[r²SCAN+rVV10] Ru(0001)/CaZrO3(001) (orthorhombic perovskite type) stack: equilibrium interface separation deq = 1.75 Å
[r²SCAN+rVV10] Ru(0001) on ZnTiO3(0001) (ilmenite structure): equilibrium interface separation deq = 1.98 Å
[r²SCAN+rVV10] 1L BiOI/TaN(100) interface: interfacial separation d_int = 3.057 Å, contact work function = 3.177 eV, VL shift on addition of the two-dimensional layer = 0.799 eV
[r²SCAN+rVV10] Pt(001)/HfO2(210) (polar orthorhombic hafnia structure) stack: equilibrium interface separation deq = 1.97 Å
[r²SCAN+rVV10] Nb(110)/MoSi2(101) (molybdenum disilicide type) stack: equilibrium interface separation deq = 1.94 Å
[r²SCAN+rVV10] Ga(010)/YF3(111) (β-YF3 type) stack: equilibrium interface separation deq = 1.48 Å
[r²SCAN+rVV10] Au(111)/LaOBr(001) (matlockite type) stack: equilibrium interface separation deq = 3.19 Å
[r²SCAN+rVV10] Fe(110)/ZnO(11−20) (wurtzite type) stack: equilibrium interface separation deq = 1.45 Å
[r²SCAN+rVV10] V(110) on TiO2(110) (rutile structure): equilibrium interface separation deq = 1.17 Å
[r²SCAN+rVV10] Pt(111)/LaInO3(100) (orthorhombic perovskite type) stack: equilibrium interface separation deq = 1.97 Å
[r²SCAN+rVV10] Pb(111) on MgTiO3(10−14) (ilmenite structure): equilibrium interface separation deq = 2.45 Å
[r²SCAN+rVV10] Nb(110) on YAlO3(010) (orthorhombic perovskite structure): equilibrium interface separation deq = 1.59 Å